DFT results

Within DFT-r2SCAN, Al3BC (space group P63/mmc) is found to have a total spin moment per formula unit of 0.00 μB.